| compound | space group | case | theory | remark | Seebeck coefficient at 600 K (doping 1e+18 per cm³) [μV/K] | Seebeck coefficient at 600 K (doping 1e+19 per cm³) [μV/K] | Seebeck coefficient at 600 K (doping 1e+20 per cm³) [μV/K] |
|---|---|---|---|---|---|---|---|
| hexagonal Ca2CuP3Zn2 | #194 | p-type carriers | r²SCAN with spin–orbit coupling | The undoped crystal's own electrons and holes change the coefficient by 10 μV/K or more up to 10¹⁹ per cm³ at 600 K and up to 10¹⁹ at 900 K, and the second set's often at heavier doping and lower temperature too. Those values hang on the gap, and on giving electrons and holes the same relaxation time. r2SCAN usually makes a gap too narrow. HSE06 gives these bands a gap of 0.88 eV | 190 | 334 | 164 |